Computed values

Within r²SCAN, LaNi3In6 (Pmmn) is found to have an absorption of a small sphere in water (400 to 700 nm) of 13 μm²/μm³ and an absorption of a small sphere in water (700 to 1350 nm) of 5.4 μm²/μm³.
Free holes in Mg2P2Se6 (R-3, No. 148) was studied in r2SCAN with spin–orbit coupling, where its Seebeck coefficient at 300 K (doping 1e+18 per cm³) equals 625 μV/K, its Seebeck coefficient at 300 K (doping 1e+19 per cm³) equals 427 μV/K, its Seebeck coefficient at 300 K (doping 1e+20 per cm³) equals 229 μV/K and its Seebeck coefficient at 300 K (doping 1e+21 per cm³) equals 54 μV/K.
Within HSE06 with spin–orbit coupling, In0.875Al0.125As/In0.5625Ga0.4375As, strained to InAs0.4375P0.5625 (110) is found to have an electron barrier from the first layer into the second of -0.159 eV, a hole barrier from the first layer into the second of -0.029 eV, a calculated first layer's gap of 0.601 eV and a calculated second layer's gap of 0.413 eV.
WK4O5 (P-1, No. 2) was studied in r²SCAN, where its cohesive energy with spin-orbit coupling equals 4.64 eV/atom.
Within r2SCAN+DMFT at 600 K with a fixed double counting, paramagnetic, InPd6Ni (Fm-3m, No. 225) (double counting: fixed, bands: r2scan, kelvin: 600) is found to have a paramagnet's gap by DMFT of 0.0 eV, a paramagnet's largest lasting local moment along one axis by DMFT of 0.72 μB and a largest instantaneous local moment along one axis by DMFT of 1.04 μB.
1T'-MoTe2(001) on top of YB4(100) was studied in r2SCAN+rVV10, where its work of separation equals 0.859 J/m², its shortest distance across equals 2.31 Å and its contact potential equals 0.983 eV.
Si on B's site in BaZn(BO3)F (P-6) (in the growth that favours it most) was studied in r2SCAN with HSE06 band edges, where its formation energy with Fermi level in mid gap equals 2.49 eV.
In4Al2P2Sb3As (Pm) was studied in HSE, where its median energy of the optical transitions equals 4.019 eV.
BaAs2O6 (P-31m, No. 162) (T = 300 K) was studied in r²SCAN, where its median free path (heat carriers) equals 21 nm, its median speed (heat carriers) equals 3.2 km/s and its median lifetime (heat carriers) equals 8.9 ps.
In2Ga2AlAs5 (I-4m2) was studied in PET-OMat-S (machine-learned potential), where its lowest optical phonon at the zone centre (negative if imaginary) equals 45.95 cm⁻¹, its mean lattice thermal conductivity at 300 K equals 14.92 W/(m K), its lattice thermal conductivity across the c axis at 300 K equals 17.32 W/(m K) and its mean lattice thermal conductivity at 300 K with a single isotope of each element equals 14.98 W/(m K).
PbZr0.75Sn0.25O3/LaScO3 on Ba0.5Sr0.5Zr0.5Sn0.5O3(001) was studied in a dielectric-dependent hybrid with spin–orbit coupling (remark: this method failed a lab check: barrier for electrons), where its electron barrier from the first layer into the second equals 1.84 eV.
F(Se) in SbAsTeSe2 (R3m, No. 160) (3a (0, 0, 0.39)) was studied in HSE, where its transition level above valence band (+1/0) equals 0.48 eV and its transition level below conduction band (+1/0) equals 0.00 eV.
SrLiSb (Pnma, No. 62) was studied in G0W0 from r2SCAN (with r2SCAN's spin-orbit coupling added), where its calculated least direct gap by G0W0 with spin-orbit coupling equals 1.51 eV and its calculated excess of the least direct gap over the band gap by G0W0 with spin-orbit coupling equals 0.00 eV.
CoTiB (Pnma, No. 62) was studied in r²SCAN, where its volume equals 10.2 Å³ per atom.
Pb4YSr (I-4m2, No. 119) was studied in WC, where its density of states within about 0.2 eV of the Fermi level equals 0.614 states/eV per atom.
Within r²SCAN, ZnNdPO (R-3m, No. 166) (T = 300 K) is found to have a frequency below which heat is carried in 100 nm grains (50%) of 79 cm-1 and a frequency below which heat is carried in 100 nm grains (90%) of 141 cm-1.
The (10-10) surface of Al3OsLu2 (P6_3/mmc, No. 194) was studied in r²SCAN, where its surface energy equals 1.76 J/m².
Ga5Al2SbAs6 (R3m) (+3% uniaxial strain along [11-20], other dimensions held) was studied in MACE-MPA-0 (machine-learned potential), where its lowest optical phonon at the zone centre (negative if imaginary) equals 28.32 cm⁻¹.
tetragonal magnesium cobalt hydride was studied in HSE06 with spin–orbit coupling, where its undoped conductivity over relaxation time (900 K) equals 0.0027 ×10¹⁸ per Ω m s.
Within r2SCAN with spin–orbit coupling, BaCrTeO6 (C2) is found to have a magnetic anisotropy constant of 0.029 MJ/m³ and a magnetic anisotropy energy of 0.024 meV per magnetic atom.
Mg(Na) in Suzuki-type CdNa6Cl8 was studied in r2SCAN with HSE06 band edges (remark: further charges may be stable), where its zero phonon line (hole capture at charge 0) equals 4.02 eV, its relaxation energy (hole capture at charge 0) equals 1.65 eV, its mean phonon energy (hole capture at charge 0) equals 21 meV, its lower bound on the Huang Rhys factor (hole capture at charge 0) equals 79.0, its classical barrier to nonradiative capture (hole capture at charge 0) equals 0.85 eV and its emission peak if radiative (hole capture at charge 0) equals 2.37 eV.
Pd5Cu5B2 (F-43m) was studied in r²SCAN, where its nearest neighbours (Pd–B) equals 2.14 Å and its nearest neighbours (Cu–Cu) equals 2.48 Å.
Within r2SCAN+rVV10 with HSE06 band edges, ZrIr3(110) deposited on BP(110) (remark: this method failed a lab check: a barrier's change between two metals on one substrate) is found to have an electron barrier of 1.33 eV and a hole barrier of 0.623 eV.
Within DD-RSH-CAM, Ba vacancy in Ba4PtTi2O10 (Cmce) (site 8f at 0 0.23 0.1) is found to have a transition level above valence band (0/-1) of 1.00 eV, a transition level below conduction band (0/-1) of 4.16 eV, a transition level above valence band (-1/-2) of 1.48 eV and a transition level below conduction band (-1/-2) of 3.68 eV.